Computed values

Task: estimate the PBEsol result for Ba3SiO5 (I4/mcm).
Answer: conventional cell volume (Z = 4) 596.4 Å³